GGA-PBEsol gives rhombohedral MgCr2SnO6 [R3] (in the MnCr2SnO6 lattice) (remark: without LO-TO splitting) a highest zone-center phonon frequency of 598 cm⁻¹.

SevenNet-l3i5 (machine-learned potential) predicts that tetragonal CrRh6Au [P4/mmm] (remark: without LO-TO splitting) has a highest zone-center phonon frequency of 216 cm⁻¹.

PET-OMat-S (machine-learned potential) gives HfWSi [Pnma] (remark: without LO-TO splitting) a highest zone-center phonon frequency of 400 cm⁻¹.

r²SCAN gives orthorhombic Mn5B6 [Cmmm] (remark: without LO-TO splitting) a highest zone-center phonon frequency of 885 cm⁻¹.

r²SCAN predicts that Cu2HgSnSeTe3 [Cm] (remark: without LO-TO splitting) has a highest zone-center phonon frequency of 204 cm⁻¹.

PET-OMat-S+D3(BJ) (machine-learned potential) predicts that CdZn6S7 [R3m] (remark: without LO-TO splitting) has a highest zone-center phonon frequency of 348 cm⁻¹.

r²SCAN predicts that YO2 [P-1] (remark: without LO-TO splitting) has a highest zone-center phonon frequency of 1161 cm⁻¹.

WC predicts that hexagonal NiSn [P63/mmc] (+1.5% [0001] uniaxial strain, lateral dimensions fixed) (remark: without LO-TO splitting) has a highest zone-center phonon frequency of 272 cm⁻¹.